Computed values

- Cr$_3$WTi$_2$C$_6$ (C2/m): r2SCAN ⟨d⟩ from the Cr site to its 6 NNs 2.108 Å